Calculated properties

| compound | symmetry | functional | EFG tensor eigenvalue V_zz for Ag [×10²¹ V/m²] | Ag-site field-gradient asymmetry parameter | EFG tensor eigenvalue V_zz for As [×10²¹ V/m²] | As-site field-gradient asymmetry parameter | As quadrupolar coupling constant C_Q (absolute value) [MHz] | highest nuclear quadrupole resonance frequency of arsenic [MHz] |
|---|---|---|---|---|---|---|---|---|
| AgZr6As2 | P-62m, no. 189 | DFT (r2SCAN) | 6.30 | 0.00 | 1.74 | 0.00 | 13.1 | 6.54 |